{"formula": "ilmenite AgSbO3", "sg": "R-3", "xc": "derived from AFQMC on cohesion (with the RPA's size correction)", "cohesive energy gain due to electron correlation [eV atom⁻¹]": 2.17}